Simulation summary

Crystal & Symmetry & Functional & Result \\
\hline
Y7ZrW4N16 & Pm & r2SCAN, quasi-harmonic to first order, at constant pressure, with the electrons' part, if any & heat capacity at constant pressure at 300 K (r2SCAN) 538 J/(mol K) \\
PON & I212121 & DFT-r2SCAN & S$_{vib}$(50 K) 1.5 J/(mol K); S$_{vib}$(100 K) 6.3 J/(mol K); S$_{vib}$(200 K) 19.8 J/(mol K); S$_{vib}$(298 K) 33.6 J/(mol K); S$_{vib}$(600 K) 69.6 J/(mol K); S$_{vib}$(1000 K) 102.9 J/(mol K) \\